DFT results

ZnMgTeSe (space group R3m) | r2SCAN+rVV10 | calculated density 4.51 g/cc | ΔE vs. competing phases 38 meV/atom | E_coh 3.14 eV/atom
GaPtMgSc (space group F-43m) | r2SCAN | incompressibility 106 GPa
C13H17BrCl2N2OPtS (space group P-1) | r2SCAN+rVV10 | Vzz(O) 15.2 ×10²¹ V/m² | EFG asymmetry (O) 0.09 | O quadrupolar coupling magnitude 9.41 MHz | highest-frequency O NQR line 2.82 MHz | Vzz(S) -8.17 ×10²¹ V/m² | EFG asymmetry (S) 0.60
Au2PdV (space group P2_1/m) | r2SCAN | elastic stiffness C44 75.4 GPa | elastic stiffness C55 41.3 GPa | elastic stiffness C66 82.2 GPa | elastic stiffness C15 -1.3 GPa | elastic stiffness C25 -3.2 GPa | elastic stiffness C35 0.7 GPa
PdRh6Fe2 (space group C2/m) | r2SCAN + spin-orbit coupling | MAE density 0.75 MJ/m³ | anisotropy energy E_ani 0.29 meV per magnetic atom
Bi2In2Au2Pt (space group C2/m) | r2SCAN+rVV10 | elastic stiffness C46 8.1 GPa
RhVTa2 (space group P4/mmm) | r2SCAN | interband part of Im ε(ω) at a photon energy of 3 eV 16 | interband part of Im ε(ω) at a photon energy of 5 eV 13
Ag2YLa3 (space group Pmc2_1) | r2SCAN | absorption cross section per particle volume (C_abs/V) for a small sphere immersed in water, 400 to 700 nm 22 μm²/μm³ | absorption cross section per particle volume (C_abs/V) for a small sphere immersed in water, 700 to 1350 nm 4.6 μm²/μm³
ordered Hf0.75Ti0.25O2 (space group I-42m), holes | HSE06 + spin-orbit coupling | S (600 K, doping 1e+18 cm⁻³) 789 μV/K | S (600 K, doping 1e+19 cm⁻³) 591 μV/K | S (600 K, doping 1e+20 cm⁻³) 395 μV/K | S (600 K, doping 1e+21 cm⁻³) 215 μV/K
GaBeAcO4 (space group I-4) | r2SCAN | energy above the hull (EAH) 78 meV/atom | E_coh 5.96 eV/atom | calculated density 6.35 g/cc | energy of formation including the spin-orbit interaction -2.887 eV/atom
RuCa3LiO6 (space group R-3c), gap: HSE06, wavelength: 193, thickness: 500 | r2SCAN with independent particles and HSE06's gap, at long wavelengths | long-wavelength refractive index (IPA) 2.17 | long-wavelength birefringence in the independent-particle approximation 0.019
Al2Ru3Si3 (space group P-1), Si antisite on the Al site (SiAl), site 2i at 0.42 0.67 0.06 | DD-RSH-CAM (remark: further charges may be stable) | donor level (0/+) above Ev 0.42 eV | donor level (0/+) below Ec 0.00 eV